First-principles data

Q: What does DFT-HSE06 give for the Ba_Hf defect in amorphous HfSiO4 (remark: this method missed its lab check; a learned potential made the glass; only 2 of 6 sites gave a value)?
A: The std. dev. over sites, vertical level vs. VBM, -2 → -1 is 0.62 eV.